Simulation summary

When Sc2Cu4Zn3 (C2/m) is calculated with DFT-r2SCAN, the absorption cross section per particle volume (C_abs/V) for a small sphere immersed in water, 400 to 700 nm is 23 μm²/μm³ and the absorption cross section per particle volume (C_abs/V) for a small sphere immersed in water, 700 to 1350 nm is 5.0 μm²/μm³.
When SrPd2Ag2Al (Cmmm) is calculated with DFT-r2SCAN, the absorption cross section per particle volume (C_abs/V) for a small sphere immersed in water, 400 to 700 nm is 27 μm²/μm³ and the absorption cross section per particle volume (C_abs/V) for a small sphere immersed in water, 700 to 1350 nm is 5.7 μm²/μm³.
We ran DFT-r2SCAN on Hf3Ni2AuZn3 (P-62m) and found that its absorption cross section per particle volume (C_abs/V) for a small sphere immersed in water, 400 to 700 nm is 12 μm²/μm³ and its absorption cross section per particle volume (C_abs/V) for a small sphere immersed in water, 700 to 1350 nm is 5.9 μm²/μm³.
When Mg2Pd8P (P4/mmm) is calculated with DFT-r2SCAN, the absorption cross section per particle volume (C_abs/V) for a small sphere immersed in water, 400 to 700 nm is 17 μm²/μm³ and the absorption cross section per particle volume (C_abs/V) for a small sphere immersed in water, 700 to 1350 nm is 4.9 μm²/μm³.
We ran DFT-r2SCAN on Y2PdCu (P4/mmm) and found that its absorption cross section per particle volume (C_abs/V) for a small sphere immersed in water, 400 to 700 nm is 32 μm²/μm³ and its absorption cross section per particle volume (C_abs/V) for a small sphere immersed in water, 700 to 1350 nm is 7.1 μm²/μm³.
We ran DFT-r2SCAN on CuIn2SbO6 (R3) and found that its absorption cross section per particle volume (C_abs/V) for a small sphere immersed in water, 400 to 700 nm is 3.0 μm²/μm³ and its absorption cross section per particle volume (C_abs/V) for a small sphere immersed in water, 700 to 1350 nm is 4.1 μm²/μm³.
We ran DFT-r2SCAN on Mg3Rh2Ga4 (C2/m) and found that its absorption cross section per particle volume (C_abs/V) for a small sphere immersed in water, 400 to 700 nm is 19 μm²/μm³ and its absorption cross section per particle volume (C_abs/V) for a small sphere immersed in water, 700 to 1350 nm is 6.5 μm²/μm³.
When Ba2RhAu3Sn4 (P-4m2) is calculated with DFT-r2SCAN, the absorption cross section per particle volume (C_abs/V) for a small sphere immersed in water, 400 to 700 nm is 23 μm²/μm³ and the absorption cross section per particle volume (C_abs/V) for a small sphere immersed in water, 700 to 1350 nm is 6.0 μm²/μm³.
When CuAuSbTe (R-3m) is calculated with DFT-r2SCAN, the absorption cross section per particle volume (C_abs/V) for a small sphere immersed in water, 400 to 700 nm is 33 μm²/μm³ and the absorption cross section per particle volume (C_abs/V) for a small sphere immersed in water, 700 to 1350 nm is 4.4 μm²/μm³.
When BaPt4Ga6 (P-6m2) is calculated with DFT-r2SCAN, the absorption cross section per particle volume (C_abs/V) for a small sphere immersed in water, 400 to 700 nm is 22 μm²/μm³ and the absorption cross section per particle volume (C_abs/V) for a small sphere immersed in water, 700 to 1350 nm is 3.7 μm²/μm³.
When Ba2AuS3 (Immm) is calculated with r²SCAN+rVV10, the absorption cross section per particle volume (C_abs/V) for a small sphere immersed in water, 400 to 700 nm is 6.7 μm²/μm³ and the absorption cross section per particle volume (C_abs/V) for a small sphere immersed in water, 700 to 1350 nm is 12 μm²/μm³.
We ran DFT-r2SCAN on BaRhCu2 (R3m) and found that its absorption cross section per particle volume (C_abs/V) for a small sphere immersed in water, 400 to 700 nm is 19 μm²/μm³ and its absorption cross section per particle volume (C_abs/V) for a small sphere immersed in water, 700 to 1350 nm is 5.9 μm²/μm³.
When Sr2MgZn3Ge4 (P-4m2) is calculated with DFT-r2SCAN, the absorption cross section per particle volume (C_abs/V) for a small sphere immersed in water, 400 to 700 nm is 11 μm²/μm³ and the absorption cross section per particle volume (C_abs/V) for a small sphere immersed in water, 700 to 1350 nm is 7.8 μm²/μm³.
We ran r²SCAN+U on EuMn2O3 (P-3m1) and found that its absorption cross section per particle volume (C_abs/V) for a small sphere immersed in water, 400 to 700 nm is 6.5 μm²/μm³ and its absorption cross section per particle volume (C_abs/V) for a small sphere immersed in water, 700 to 1350 nm is 8.1 μm²/μm³.
We ran DFT-r2SCAN on La2Rh7 (R-3m) and found that its absorption cross section per particle volume (C_abs/V) for a small sphere immersed in water, 400 to 700 nm is 13 μm²/μm³ and its absorption cross section per particle volume (C_abs/V) for a small sphere immersed in water, 700 to 1350 nm is 3.5 μm²/μm³.
We ran DFT-r2SCAN on NbRuB (Pmma) and found that its absorption cross section per particle volume (C_abs/V) for a small sphere immersed in water, 400 to 700 nm is 7.6 μm²/μm³ and its absorption cross section per particle volume (C_abs/V) for a small sphere immersed in water, 700 to 1350 nm is 2.8 μm²/μm³.